We ran r²SCAN on SrAs2O6 in P63/mcm (at 300 K) and found that its cubic anharmonic force as a percentage of the harmonic force at classical thermal displacements is 11, its percentage contribution of four-phonon processes to the scattering of heat-carrying phonons is 3 and its Wigner coherence term as a percentage of total κL is 2.
We ran r²SCAN on EuCdB5O10 in P21/c, monoclinic (at 300 K) and found that its cubic anharmonic force as a percentage of the harmonic force at classical thermal displacements is 12, its percentage contribution of four-phonon processes to the scattering of heat-carrying phonons is 5 and its Wigner coherence term as a percentage of total κL is 15.
When Ba2CoTeO6 in Fm-3m, cubic (at 600 K) is calculated with r2SCAN+U, the cubic anharmonic force as a percentage of the harmonic force at classical thermal displacements is 25, the percentage contribution of four-phonon processes to the scattering of heat-carrying phonons is 17 and the Wigner coherence term as a percentage of total κL is 12.
We ran r2SCAN+rVV10 on HfSeS in P21/m, monoclinic (at 300 K) and found that its cubic anharmonic force as a percentage of the harmonic force at classical thermal displacements is 17, its percentage contribution of four-phonon processes to the scattering of heat-carrying phonons is 7 and its Wigner coherence term as a percentage of total κL is 1.
We ran r²SCAN on MgAuO2 in Cmmm, orthorhombic (at 300 K) and found that its cubic anharmonic force as a percentage of the harmonic force at classical thermal displacements is 15, its percentage contribution of four-phonon processes to the scattering of heat-carrying phonons is 8 and its Wigner coherence term as a percentage of total κL is 2.
When Rb2MnH5 in P4/mmm, tetragonal (at 300 K) is calculated with r²SCAN, the cubic anharmonic force as a percentage of the harmonic force at classical thermal displacements is 25.
When Sr2Cu3O4Br2 in I4/mmm, tetragonal (at 600 K) is calculated with r²SCAN, the cubic anharmonic force as a percentage of the harmonic force at classical thermal displacements is 28, the percentage contribution of four-phonon processes to the scattering of heat-carrying phonons is 17 and the Wigner coherence term as a percentage of total κL is 17.
We ran r²SCAN on SrBiO2Br in Cmcm, orthorhombic (at 600 K) and found that its cubic anharmonic force as a percentage of the harmonic force at classical thermal displacements is 23, its percentage contribution of four-phonon processes to the scattering of heat-carrying phonons is 20 and its Wigner coherence term as a percentage of total κL is 11.
When Ba2Ni3F10 in C2/m, monoclinic (at 300 K) is calculated with r2SCAN+U, the cubic anharmonic force as a percentage of the harmonic force at classical thermal displacements is 22, the percentage contribution of four-phonon processes to the scattering of heat-carrying phonons is 23 and the Wigner coherence term as a percentage of total κL is 37.
When MgSi2B12 in Pnma (at 600 K) is calculated with r²SCAN, the cubic anharmonic force as a percentage of the harmonic force at classical thermal displacements is 17, the percentage contribution of four-phonon processes to the scattering of heat-carrying phonons is 7 and the Wigner coherence term as a percentage of total κL is 8.
We ran r²SCAN on Cu2ZnF8 in P21/c (at 300 K) and found that its cubic anharmonic force as a percentage of the harmonic force at classical thermal displacements is 20, its percentage contribution of four-phonon processes to the scattering of heat-carrying phonons is 21 and its Wigner coherence term as a percentage of total κL is 21.
We ran r²SCAN on post-titanite CaGe2O5 (at 600 K) and found that its cubic anharmonic force as a percentage of the harmonic force at classical thermal displacements is 18, its percentage contribution of four-phonon processes to the scattering of heat-carrying phonons is 6 and its Wigner coherence term as a percentage of total κL is 17.
When NaNd2IrO6 in P21/c, monoclinic (at 300 K) is calculated with r²SCAN, the cubic anharmonic force as a percentage of the harmonic force at classical thermal displacements is 17, the percentage contribution of four-phonon processes to the scattering of heat-carrying phonons is 5 and the Wigner coherence term as a percentage of total κL is 10.
We ran r²SCAN on Mg3BN3 in P63/m, hexagonal (at 300 K) and found that its cubic anharmonic force as a percentage of the harmonic force at classical thermal displacements is 13, its percentage contribution of four-phonon processes to the scattering of heat-carrying phonons is 4 and its Wigner coherence term as a percentage of total κL is 3.
We ran r²SCAN on Li2ZnGeS4 in Pc, monoclinic (at 300 K) and found that its cubic anharmonic force as a percentage of the harmonic force at classical thermal displacements is 20, its percentage contribution of four-phonon processes to the scattering of heat-carrying phonons is 10 and its Wigner coherence term as a percentage of total κL is 2.
We ran r²SCAN on NaLi2AsO4 in Pmn21 (at 600 K) and found that its cubic anharmonic force as a percentage of the harmonic force at classical thermal displacements is 26, its percentage contribution of four-phonon processes to the scattering of heat-carrying phonons is 20 and its Wigner coherence term as a percentage of total κL is 24.
We ran r2SCAN+rVV10 on CrPSeS3 in C2/m (at 300 K) and found that its cubic anharmonic force as a percentage of the harmonic force at classical thermal displacements is 16, its percentage contribution of four-phonon processes to the scattering of heat-carrying phonons is 6 and its Wigner coherence term as a percentage of total κL is 1.
We ran r²SCAN on TiMnIrSi in F-43m, cubic (at 300 K) and found that its cubic anharmonic force as a percentage of the harmonic force at classical thermal displacements is 11, its percentage contribution of four-phonon processes to the scattering of heat-carrying phonons is 3 and its Wigner coherence term as a percentage of total κL is 1.
We ran r²SCAN on Cu3NbSeS3 in R3m (at 600 K) and found that its cubic anharmonic force as a percentage of the harmonic force at classical thermal displacements is 26, its percentage contribution of four-phonon processes to the scattering of heat-carrying phonons is 16 and its Wigner coherence term as a percentage of total κL is 6.
When BaMg2FeH8 in P-3m1, trigonal (at 300 K) is calculated with r²SCAN, the cubic anharmonic force as a percentage of the harmonic force at classical thermal displacements is 19.
When NdY3S6 in P21/m, monoclinic (at 300 K) is calculated with r²SCAN, the cubic anharmonic force as a percentage of the harmonic force at classical thermal displacements is 17, the percentage contribution of four-phonon processes to the scattering of heat-carrying phonons is 4 and the Wigner coherence term as a percentage of total κL is 7.
When NaScSi2O6 in C2/c (at 300 K) is calculated with r²SCAN, the cubic anharmonic force as a percentage of the harmonic force at classical thermal displacements is 14, the percentage contribution of four-phonon processes to the scattering of heat-carrying phonons is 12 and the Wigner coherence term as a percentage of total κL is 12.
When InSbTe3 in P21/m, monoclinic (at 300 K) is calculated with r2SCAN+rVV10, the cubic anharmonic force as a percentage of the harmonic force at classical thermal displacements is 23, the percentage contribution of four-phonon processes to the scattering of heat-carrying phonons is 7 and the Wigner coherence term as a percentage of total κL is 12.
We ran r2SCAN+U on MnSc2VO6 in P1, triclinic (at 300 K) and found that its cubic anharmonic force as a percentage of the harmonic force at classical thermal displacements is 16, its percentage contribution of four-phonon processes to the scattering of heat-carrying phonons is 5 and its Wigner coherence term as a percentage of total κL is 6.